Task: estimate the PBEsol+DMFT result for SnVSe2Te2 (P3m1).
Answer: electronic heat capacity coefficient γ 23.610 mJ/(mol K²)

Q: What does PBEsol+DMFT give for CaCo5 (P6/mmm)?
A: The electronic heat capacity coefficient γ is 143.52 mJ/(mol K²).

Task: estimate the PBEsol+DMFT result for NbAl (Cmcm).
Answer: electronic heat capacity coefficient γ 1.668 mJ/(mol K²)

Q: What does PBEsol+DMFT give for a slab model of the (001) surface of GaO4Ru (~8 Å thick ({101} of the parent tetragonal lattice))?
A: The electronic heat capacity coefficient γ is 31.980 mJ/(mol K²).

Task: estimate the PBEsol+DMFT result for CuNb2S5O (P1) (+1.5% uniaxial strain along [010]).
Answer: electronic heat capacity coefficient γ 6.300 mJ/(mol K²)

Q: What does PBEsol+DMFT give for Mg3RuTi2 (P4/mmm) (lattice parameters set to Mg3Sc2Ru values)?
A: The electronic heat capacity coefficient γ is 17.910 mJ/(mol K²).

Q: What does PBEsol+DMFT give for FeY3Zn2 (P4/mmm)?
A: The electronic heat capacity coefficient γ is 23.808 mJ/(mol K²).

Task: estimate the PBEsol+DMFT result for CN3Nb2Ti2 (P4/mmm).
Answer: electronic heat capacity coefficient γ 9.112 mJ/(mol K²)

Q: What does PBEsol+DMFT give for Ag3Ru (P-6m2) (lattice parameters set to RuRh3 values)?
A: The electronic heat capacity coefficient γ is 12.636 mJ/(mol K²).

Q: What does PBEsol+DMFT give for Co4Ni6PdPt (P3m1) (1/1 superlattice)?
A: The electronic heat capacity coefficient γ is 233.2 mJ/(mol K²).

Q: What does PBEsol+DMFT give for Al2Ru (I4/mmm)?
A: The electronic heat capacity coefficient γ is 0.645 mJ/(mol K²).

Task: estimate the PBEsol+DMFT result for CN2VW2 (C2).
Answer: electronic heat capacity coefficient γ 6.054 mJ/(mol K²)

Q: What does PBEsol+DMFT give for P4Sc2Ti3Zr3 (Pmm2)?
A: The electronic heat capacity coefficient γ is 24.65 mJ/(mol K²).

Task: estimate the PBEsol+DMFT result for Hf2Mo2V3 (C2/m).
Answer: electronic heat capacity coefficient γ 33.285 mJ/(mol K²)

Q: What does PBEsol+DMFT give for ordered Hf0.5Ti0.5Ge2 (Amm2)?
A: The electronic heat capacity coefficient γ is 2.799 mJ/(mol K²).

Task: estimate the PBEsol+DMFT result for CdNi4Sb (C2/m).
Answer: electronic heat capacity coefficient γ 14.898 mJ/(mol K²)

Task: estimate the PBEsol+DMFT result for Nb2SnTi (P4_2/mmc).
Answer: electronic heat capacity coefficient γ 20.532 mJ/(mol K²)

Task: estimate the PBEsol+DMFT result for CrMgO6Pb2 (I4/m).
Answer: electronic heat capacity coefficient γ 6.87 mJ/(mol K²)

Q: What does PBEsol+DMFT give for Hf2N2VZr (Pm) (lattice parameters set to Hf2TiVN2 values)?
A: The electronic heat capacity coefficient γ is 6.216 mJ/(mol K²).

Q: What does PBEsol+DMFT give for Al2C2NbZr3 (P-6m2)?
A: The electronic heat capacity coefficient γ is 6.104 mJ/(mol K²).

Task: estimate the PBEsol+DMFT result for Nb6V7 (R-3m).
Answer: electronic heat capacity coefficient γ 49.09 mJ/(mol K²)

Q: What does PBEsol+DMFT give for CuPPdTe2 (Cmc2_1)?
A: The electronic heat capacity coefficient γ is 4.650 mJ/(mol K²).

Task: estimate the PBEsol+DMFT result for BaRhGe3 (I4mm).
Answer: electronic heat capacity coefficient γ 4.345 mJ/(mol K²)

Q: What does PBEsol+DMFT give for AgPd2W (P4/mmm) (under an applied pressure of 16 GPa)?
A: The electronic heat capacity coefficient γ is 9.060 mJ/(mol K²).

Q: What does PBEsol+DMFT give for Al4Co8Nb3Ti (Pm-3m)?
A: The electronic heat capacity coefficient γ is 100.43 mJ/(mol K²).

Q: What does PBEsol+DMFT give for Ta7Ti (P4/mmm)?
A: The electronic heat capacity coefficient γ is 31.088 mJ/(mol K²).

Q: What does PBEsol+DMFT give for AgLaPd2Pt2 (Imm2) (lattice parameters set to SrPd2Pt2Ag values)?
A: The electronic heat capacity coefficient γ is 13.758 mJ/(mol K²).

Task: estimate the PBEsol+DMFT result for TiV2Ta3Ge3 (Amm2) (+2.25% shear strain between [001] and [100]).
Answer: electronic heat capacity coefficient γ 42.795 mJ/(mol K²)

Q: What does PBEsol+DMFT give for CNiSr (P4_2/mmc)?
A: The electronic heat capacity coefficient γ is 4.113 mJ/(mol K²).

Q: What does PBEsol+DMFT give for Pd3Ru (Pm-3m)?
A: The electronic heat capacity coefficient γ is 20.796 mJ/(mol K²).

Task: estimate the PBEsol+DMFT result for Bi2Co2TiV (P-4m2).
Answer: electronic heat capacity coefficient γ 62.76 mJ/(mol K²)

Task: estimate the PBEsol+DMFT result for CuP2Ti (P4/nmm) (lattice parameters set to CuZrP2 values).
Answer: electronic heat capacity coefficient γ 5.020 mJ/(mol K²)